We ran r²SCAN on Sc₄Se₃S₂ (C2/m, #12) and found that its r2SCAN electron-phonon resistivity at 300 K in the lowest-resistivity direction is 47.13 uOhm cm, its r2SCAN electrical resistivity anisotropy ratio (max/min) is 1.32, its Ziman resistivity ρ_e-ph at T = 77 K (r²SCAN) is 7.16 uOhm cm, its r2SCAN phonon-limited TCR at 300 K is 0.371 % per K, its Drude momentum relaxation time at T = 300 K calculated with r²SCAN is 9.4 fs and its ħω_p (r²SCAN) is 3.17 eV.